crystal; symmetry; functional; remark; result
Ta3Ti3WCo5; Imm2, No. 44; MACE-MPA-0 (machine-learned potential); -; "unit-cell volume 343.9 Å³; number of formula units Z 2; volume per atom 14.33 Å³"
Sn5S6; R-3m, No. 166; rev-vdW-DF2; -; unit-cell volume (hexagonal axes, 33 atoms) 792.1 Å³
Rb2AgBr3; Pnma, No. 62; HSEsol; -; "unit-cell volume 817.0 Å³; number of atoms in the cell 24"
NaLaTi2O6; P4/mmm, No. 123; SevenNet-l3i5 (machine-learned potential); -; "unit-cell volume 119.6 Å³; number of atoms in the cell 10; volume per atom 11.96 Å³"
ordered Hf0.5Zr0.5WO4; P2/m, No. 10; r2SCAN meta-GGA; -; "unit-cell volume 143.9 Å³; number of atoms in the cell 12; volume per atom 11.99 Å³"
PrNdW2N6; R3; r²SCANh; -; "unit-cell volume (hexagonal axes, 30 atoms) 380.7 Å³; volume per atom 12.69 Å³"
Sr2InVO6; P4/mmm, No. 123; PET-OMAD-S (machine-learned potential); -; "unit-cell volume 127.4 Å³; number of formula units Z 1"
CdH2SeBr2; Cmc21, No. 36; r²SCAN+rVV10; -; "unit-cell volume 541.0 Å³; number of formula units Z 4"
Co3F10; P-1, No. 2; r²SCAN+U; -; unit-cell volume (13 atoms) 164.1 Å³
V6Mo5Rh; Immm, No. 71; r2SCAN meta-GGA; -; "unit-cell volume 339.1 Å³; number of atoms in the cell 24"
ordered FeGe0.25Si0.75; R3, No. 146; DFT (PBEsol); -; "unit-cell volume (hexagonal axes, 24 atoms) 267.4 Å³; volume per atom 11.14 Å³"
Nb5W4; I4/mmm, No. 139; MACE-MPA-0 (machine-learned potential); -; "unit-cell volume 309.3 Å³; number of atoms in the cell 18"
elpasolite-type Cs2NaAlF6; -; PET-OMat-S (machine-learned potential); -; unit-cell volume (Z = 4) 668.6 Å³
Ga8Al8As8P7N; P1, No. 1; r²SCANh; -; "unit-cell volume 663.4 Å³; number of formula units Z 1"
CuHg2As2O8; P-1; HSE06 hybrid DFT; doubtful: two programs disagree under PBEsol; "unit-cell volume 198.7 Å³; number of atoms in the cell 13"
NaAgGa2Se4; I-4, No. 82; MACE-MPA-0 (machine-learned potential); -; unit-cell volume (16 atoms) 427.0 Å³
Ca2La3Sn4; P21/c, No. 14; r2SCAN meta-GGA; -; "unit-cell volume 602.8 Å³; number of atoms in the cell 18; volume per atom 33.49 Å³"
CaSnZnO3; P4mm, No. 99; DFT-LDA; -; "unit-cell volume 177.0 Å³; number of atoms in the cell 12; volume per atom 14.75 Å³"
Ba2SeTe; P4/nmm, No. 129; r2SCAN meta-GGA; -; "unit-cell volume 371.6 Å³; number of formula units Z 2; volume per atom 46.45 Å³"
NbMo2; I4/mmm, No. 139; DFT (PBEsol); -; unit-cell volume (6 atoms) 95.89 Å³
K2NaHfOF5; I4mm; r2SCAN meta-GGA; -; unit-cell volume (Z = 2) 308.6 Å³
NiPdSi; P-62m; OFR2; -; "unit-cell volume 112.6 Å³; number of formula units Z 3"
Ti2O; P42/mnm, No. 136; SevenNet-l3i5 (machine-learned potential); -; "unit-cell volume (Z = 2) 74.01 Å³; volume per atom 12.33 Å³"
Ca3MgC8; Immm, No. 71; DFT (PBEsol); -; unit-cell volume (24 atoms) 378.5 Å³
Rb2CaSnO4; P21/m, No. 11; r2SCAN meta-GGA; -; unit-cell volume (16 atoms) 318.1 Å³
HfSnO4; P-421m, No. 113; MACE-MPA-0 (machine-learned potential); -; "unit-cell volume 151.7 Å³; number of atoms in the cell 12; volume per atom 12.64 Å³"
Ca3Cr2Si3O12; Ia-3d; r²SCANh; -; "unit-cell volume (160 atoms) 1718 Å³; volume per atom 10.74 Å³"
Sc2C; Fd-3m, No. 227; r2SCAN meta-GGA; -; unit-cell volume (48 atoms) 848.2 Å³
CsCl-type ScCu; -; DFT (PBE); -; unit-cell volume (2 atoms) 34.60 Å³
Al5P3As2; Imm2, No. 44; vdW-DF3-opt2; -; "unit-cell volume 432.7 Å³; number of formula units Z 2"
Cd5Zn2Se7; R3m, No. 160; DFT (PBEsol); -; "unit-cell volume (hexagonal axes) 1114 Å³; number of formula units Z 3"
In; Fm-3m, No. 225; DFT (PBEsol); -; "unit-cell volume 101.4 Å³; number of atoms in the cell 4"